First-principles data

Q: What does r2SCAN meta-GGA give for SrAuIn4 in Cmcm (remark: metallic, and in good metals electrons carry most of the heat)?
A: The bulk modulus divided by modulus of rigidity is 2.20, the P-wave velocity VP is 3.23 km/s, the transverse elastic wave velocity vt is 1.72 km/s, the mean acoustic wave velocity is 1.92 km/s, the Debye temperature is 194 K and the κ_min is 0.43 W/(m K).

Task: estimate the r2SCAN+rVV10 result for SnBa₂GeN in P2₁/m (remark: metallic, and in good metals electrons carry most of the heat).
Answer: bulk modulus divided by modulus of rigidity 1.75, P-wave velocity VP 3.71 km/s, transverse elastic wave velocity vt 2.11 km/s, mean acoustic wave velocity 2.35 km/s, Debye temperature 228 K and κ_min 0.47 W/(m K)

Q: What does r2SCAN+U give for MnZnF₆ in P3̄1c?
A: The bulk modulus divided by modulus of rigidity is 1.37, the P-wave velocity VP is 4.74 km/s, the transverse elastic wave velocity vt is 2.88 km/s, the mean acoustic wave velocity is 3.18 km/s, the Debye temperature is 421 K and the κ_min is 1.2 W/(m K).

Task: estimate the r2SCAN meta-GGA result for Zr₅Si₃ in I4/mcm (remark: metallic, and in good metals electrons carry most of the heat).
Answer: bulk modulus divided by modulus of rigidity 2.18, P-wave velocity VP 6.01 km/s, transverse elastic wave velocity vt 3.21 km/s, mean acoustic wave velocity 3.58 km/s, Debye temperature 400 K and κ_min 0.97 W/(m K)
In experiments on Zr5Si3 (P63/mcm), the Debye temperature is 434 K (calorimetric, low-temperature specific heat).

Q: What does r2SCAN meta-GGA give for Y₄NSe₂S in P2/m (remark: metallic, and in good metals electrons carry most of the heat)?
A: The bulk modulus divided by modulus of rigidity is 1.53, the P-wave velocity VP is 5.72 km/s, the transverse elastic wave velocity vt is 3.38 km/s, the mean acoustic wave velocity is 3.75 km/s, the Debye temperature is 405 K and the κ_min is 0.92 W/(m K).

Task: estimate the r2SCAN+rVV10 result for Ba3Sc2Bi4 in C2/m.
Answer: bulk modulus divided by modulus of rigidity 1.81, P-wave velocity VP 2.78 km/s, transverse elastic wave velocity vt 1.57 km/s, mean acoustic wave velocity 1.74 km/s, Debye temperature 153 K and κ_min 0.29 W/(m K)

Q: What does r2SCAN meta-GGA give for Nb2RuSi2 in P4/mbm (remark: metallic, and in good metals electrons carry most of the heat)?
A: The bulk modulus divided by modulus of rigidity is 1.69, the P-wave velocity VP is 7.20 km/s, the transverse elastic wave velocity vt is 4.14 km/s, the mean acoustic wave velocity is 4.59 km/s, the Debye temperature is 553 K and the κ_min is 1.4 W/(m K).

Task: estimate the r2SCAN meta-GGA result for Ti₇S₁₂ in P1̄ (remark: metallic, and in good metals electrons carry most of the heat).
Answer: bulk modulus divided by modulus of rigidity 1.41, P-wave velocity VP 6.03 km/s, transverse elastic wave velocity vt 3.64 km/s, mean acoustic wave velocity 4.03 km/s, Debye temperature 453 K and κ_min 1.1 W/(m K)

Q: What does r2SCAN meta-GGA give for RuNbY₂Si₂ in P4̄m2 (remark: metallic, and in good metals electrons carry most of the heat)?
A: The bulk modulus divided by modulus of rigidity is 2.23, the P-wave velocity VP is 5.40 km/s, the transverse elastic wave velocity vt is 2.86 km/s, the mean acoustic wave velocity is 3.20 km/s, the Debye temperature is 352 K and the κ_min is 0.85 W/(m K).

Q: What does r2SCAN meta-GGA give for Y2Ni3IrGe4 in P-4m2 (remark: metallic, and in good metals electrons carry most of the heat)?
A: The bulk modulus divided by modulus of rigidity is 2.30, the P-wave velocity VP is 5.04 km/s, the transverse elastic wave velocity vt is 2.65 km/s, the mean acoustic wave velocity is 2.96 km/s, the Debye temperature is 349 K and the κ_min is 0.90 W/(m K).

Task: estimate the r2SCAN meta-GGA result for KHSi2O5 in Pnma.
Answer: bulk modulus divided by modulus of rigidity 1.53, P-wave velocity VP 5.43 km/s, transverse elastic wave velocity vt 3.21 km/s, mean acoustic wave velocity 3.56 km/s, Debye temperature 446 K and κ_min 1.2 W/(m K)

Task: estimate the r2SCAN+rVV10 result for PdCoTe₄ in P2/m (remark: metallic, and in good metals electrons carry most of the heat).
Answer: bulk modulus divided by modulus of rigidity 2.09, P-wave velocity VP 3.40 km/s, transverse elastic wave velocity vt 1.84 km/s, mean acoustic wave velocity 2.05 km/s, Debye temperature 213 K and κ_min 0.48 W/(m K)

Q: What does r2SCAN meta-GGA give for AuYSrS₃ in Cmcm?
A: The bulk modulus divided by modulus of rigidity is 3.43, the P-wave velocity VP is 3.82 km/s, the transverse elastic wave velocity vt is 1.75 km/s, the mean acoustic wave velocity is 1.97 km/s, the Debye temperature is 207 K and the κ_min is 0.51 W/(m K).

Task: estimate the r2SCAN meta-GGA result for Co₄FeHf₅ in P4/mmm (remark: metallic, and in good metals electrons carry most of the heat).
Answer: bulk modulus divided by modulus of rigidity 1.83, P-wave velocity VP 4.60 km/s, transverse elastic wave velocity vt 2.59 km/s, mean acoustic wave velocity 2.88 km/s, Debye temperature 341 K and κ_min 0.86 W/(m K)

Q: What does r2SCAN+U give for NiMgO₃ in Pnma?
A: The bulk modulus divided by modulus of rigidity is 1.75, the P-wave velocity VP is 8.50 km/s, the transverse elastic wave velocity vt is 4.84 km/s, the mean acoustic wave velocity is 5.38 km/s, the Debye temperature is 776 K and the κ_min is 2.4 W/(m K).

Q: What does r2SCAN+U give for CoBPO4(OH)2 in P3121?
A: The bulk modulus divided by modulus of rigidity is 2.16, the P-wave velocity VP is 7.14 km/s, the transverse elastic wave velocity vt is 3.82 km/s, the mean acoustic wave velocity is 4.27 km/s, the Debye temperature is 604 K and the κ_min is 1.9 W/(m K).

Q: What does r2SCAN meta-GGA give for BaMn2C2 in I4/mmm (remark: metallic, and in good metals electrons carry most of the heat)?
A: The bulk modulus divided by modulus of rigidity is 1.77, the P-wave velocity VP is 5.11 km/s, the transverse elastic wave velocity vt is 2.90 km/s, the mean acoustic wave velocity is 3.22 km/s, the Debye temperature is 386 K and the κ_min is 0.98 W/(m K).

Task: estimate the r2SCAN meta-GGA result for Zn₅AuZr₆ in Immm (remark: metallic, and in good metals electrons carry most of the heat).
Answer: bulk modulus divided by modulus of rigidity 3.08, P-wave velocity VP 4.61 km/s, transverse elastic wave velocity vt 2.20 km/s, mean acoustic wave velocity 2.47 km/s, Debye temperature 277 K and κ_min 0.71 W/(m K)

Task: estimate the r2SCAN meta-GGA result for Ca5Cu2Au in I4/mcm (remark: metallic, and in good metals electrons carry most of the heat).
Answer: bulk modulus divided by modulus of rigidity 2.39, P-wave velocity VP 3.77 km/s, transverse elastic wave velocity vt 1.95 km/s, mean acoustic wave velocity 2.19 km/s, Debye temperature 217 K and κ_min 0.48 W/(m K)

Task: estimate the r2SCAN meta-GGA result for La₃Li₄Ge₄ in Immm (remark: metallic, and in good metals electrons carry most of the heat).
Answer: bulk modulus divided by modulus of rigidity 1.37, P-wave velocity VP 4.67 km/s, transverse elastic wave velocity vt 2.84 km/s, mean acoustic wave velocity 3.14 km/s, Debye temperature 336 K and κ_min 0.75 W/(m K)

Task: estimate the r2SCAN meta-GGA result for Al₂Pd₃Sr in P6/mmm (remark: metallic, and in good metals electrons carry most of the heat).
Answer: bulk modulus divided by modulus of rigidity 2.04, P-wave velocity VP 5.09 km/s, transverse elastic wave velocity vt 2.77 km/s, mean acoustic wave velocity 3.09 km/s, Debye temperature 348 K and κ_min 0.85 W/(m K)

Q: What does r2SCAN meta-GGA give for YSc4Zr in Amm2 (remark: metallic, and in good metals electrons carry most of the heat)?
A: The bulk modulus divided by modulus of rigidity is 1.70, the P-wave velocity VP is 5.15 km/s, the transverse elastic wave velocity vt is 2.96 km/s, the mean acoustic wave velocity is 3.29 km/s, the Debye temperature is 331 K and the κ_min is 0.71 W/(m K).

Q: What does r2SCAN meta-GGA give for GaSc₆Si₂ in Immm (remark: metallic, and in good metals electrons carry most of the heat)?
A: The bulk modulus divided by modulus of rigidity is 1.54, the P-wave velocity VP is 6.52 km/s, the transverse elastic wave velocity vt is 3.85 km/s, the mean acoustic wave velocity is 4.26 km/s, the Debye temperature is 464 K and the κ_min is 1.1 W/(m K).

Q: What does r2SCAN meta-GGA give for Ca4CoNi2C5 in C2/m?
A: The bulk modulus divided by modulus of rigidity is 2.53, the P-wave velocity VP is 6.01 km/s, the transverse elastic wave velocity vt is 3.06 km/s, the mean acoustic wave velocity is 3.42 km/s, the Debye temperature is 408 K and the κ_min is 1.1 W/(m K).